Computed values

* monoclinic Tm₂Mo₂C₃ (space group C2/m, no. 12): r²SCAN N_5d(E_F) of Tm in states/(eV·Tm atom) 0.31, N_4d(E_F) of Mo in states/(eV·Mo atom) 0.61, N_2p(E_F) of C in states/(eV·C atom) 0.12
* Li2AgNpCl8 (space group P-1): r2SCAN+rVV10 shifted to the HSE06 gap calculated absorption onset energy minus bandgap 0.27 eV, threshold energy for direct absorption of 10 per micrometer 1.89 eV, ideal PCE at 0.5 μm absorber thickness (direct transitions only) 17.2 %
* tetragonal AlIrTeO₆ (space group P4̄2₁m, no. 113): HSE ΔH_f -1.49 eV per atom
* tetragonal La₂Ni₄Ge₃P (space group P4mm, no. 99): r²SCAN bulk modulus 114 GPa
* monoclinic CsRuV₂O₈ (space group C2/m, no. 12): r²SCAN electron effective mass along [100] 1.0 m0, electron effective mass along b 1.8 m0
* hexagonal RbAuCl₂ (space group P6₃/mmc, no. 194): r2SCAN+rVV10 VB1–VB2 splitting 0.00 eV
* Cs2TlIn3I6 (space group C2/m): r2SCAN+rVV10 calculated band gap E_g 2.25 eV
* orthorhombic Mg₅(BO₃)₃F (space group Pnma, no. 62), S on the F site (SF): r2SCAN with HSE06 band edges (remark: further charges may be stable) acceptor ionization energy (1−/0) 2.90 eV, (1−/0) charge transition level below the CBM 4.37 eV
* hexagonal ScAg₂In (space group P6₃/mmc, no. 194): r²SCAN smallest silver–silver separation d_min 2.75 Å, distance between the nearest silver and indium atoms 2.80 Å, distance between the nearest scandium and silver atoms 2.94 Å
* monoclinic Cs₂Ca₃Br₈ (space group C2/m, no. 12): r2SCAN+rVV10 ΔH_f -2.22 eV per atom
* orthorhombic TiPt₅Au₃ (space group Imm2, no. 44): HISS density of states within about 0.4 eV of the Fermi energy 0.382 states/eV per atom
* monoclinic tantala (Ta₂O₅) (space group Cm, no. 8), native Ta interstitial (Taᵢ): r2SCAN with HSE06 band edges (remark: further charges may be stable) zero-phonon line energy E_ZPL for capture of a hole by the defect with charge +3 3.62 eV, Franck–Condon relaxation energy on hole trapping by the +3 charge state 0.81 eV, mean phonon energy ħω for hole capture at q = +3 56 meV, lower bound on the Huang–Rhys factor S for hole capture in charge state +3 14.4, classical barrier ΔE_b for non-radiative hole capture in the +3 charge state 2.45 eV, PL peak position for radiative hole capture by the +3 charge state 2.82 eV
* Mg2Co3Ni (space group R-3m): r²SCAN interband imaginary permittivity ε″ at 3 eV 9.6, interband imaginary permittivity ε″ at 5 eV 7.3
* hexagonal Y₅Te₃ (space group P6₃/mcm, no. 193): r2SCAN+rVV10 shear modulus 31.1 GPa, modulus of elasticity in tension 81.2 GPa, Poisson ratio 0.30, crystal density 6.38 g/cc, bulk modulus B 69.2 GPa, universal elastic anisotropy (A_U) 0.55
* monoclinic vanadium dioxide (VO₂) (space group P2₁/c, no. 14): SCAN crystal density 4.20 g/cc [observed: density = 4.65 g/cm³ (monoclinic, X-ray density)]
* ScGe2BiSe5 (space group P3m1): r²SCAN density of states within about 0.2 eV of the Fermi energy 0.203 states/eV per atom
* orthorhombic Sc₂ZnSe (space group Cmcm, no. 63): r²SCAN interband imaginary permittivity ε″ at 3 eV 5.8, interband imaginary permittivity ε″ at 5 eV 6.1
* Li2MgSbH (space group P4/mmm): r²SCAN mean atomic volume 15.4 Å^3/atom
* monoclinic ordered InBr₂I₀.₅Cl₀.₅ (space group Cm, no. 8): rVV10 (remark: doubtful) m_h* (harmonic average over directions) 2.362 m0
* orthorhombic Y₄IrSe₃ (space group Cmmm, no. 65): r²SCAN (remark: metallic, and in good metals electrons carry most of the heat) K/μ 1.75, longitudinal sound velocity 4.36 km/s, v_t 2.49 km/s, average sound velocity 2.76 km/s, Debye temperature 283 K, κ_ph,min 0.61 W m-1 K-1
* orthorhombic ZnInAlO₄ (space group Cmcm, no. 63), Al vacancy (VAl): HSE (2+/3+) charge transition level above the VBM 0.20 eV, (2+/3+) charge transition level below the CBM 3.14 eV, (1+/2+) charge transition level above the VBM 0.66 eV, (1+/2+) charge transition level below the CBM 2.68 eV, (2−/1+) charge transition level above the VBM 1.10 eV, (2−/1+) charge transition level below the CBM 2.23 eV
* tetragonal CaZn₂Ga₄ (space group I4/mmm, no. 139): PET-MAD-S 1.6 (machine-learned potential) lowest zone-centre optic mode frequency (negative when imaginary) -48.53 1/cm
* rhombohedral Cu₂Cr₃GeS₈ (space group R3̄m, no. 166): r²SCAN square root of the c-axis mean-square displacement (MSD) of Cu at 298 K 0.089 Å, root mean square atomic displacement (Cu, ⊥ c, 298 K) 0.094 Å, square root of the c-axis mean-square displacement (MSD) of Cr at 298 K 0.074 Å, root mean square atomic displacement (Cr, ⊥ c, 298 K) 0.077 Å, square root of the c-axis mean-square displacement (MSD) of Ge at 298 K 0.077 Å, root mean square atomic displacement (Ge, ⊥ c, 298 K) 0.088 Å
* rhombohedral ScIn₃S₆ (space group R3, no. 146), T = 300 K: r²SCAN phonon thermal conductivity 2.8 W m-1 K-1, κ_lat without phonon-isotope scattering 2.8 W m-1 K-1, lattice thermal conductivity at a grain size of 100 nm 1.7 W m-1 K-1, lattice contribution to the thermal diffusivity 1.6 mm²/s, constant-volume heat capacity 1.73 MJ/(m³ K), heat-capacity-weighted anharmonic linewidth (% of frequency) 3.0